Computed values

With r2SCAN, we obtain for trigonal Al$_5$RuO$_9$ (P321, trigonal) a total magnetization of 0.00 μB per formula unit. With r2SCAN, we obtain for monoclinic FeIr$_2$ (Cm, monoclinic) a total magnetization of 0.00 μB per formula unit. Calculations on hexagonal LiI with r²SCAN+rVV10 yield a total magnetization of 0.00 μB per formula unit. Calculations on cubic HfW$_7$ (Im$\bar{3}$m, cubic) with r2SCAN yield a total magnetization of 0.00 μB per formula unit.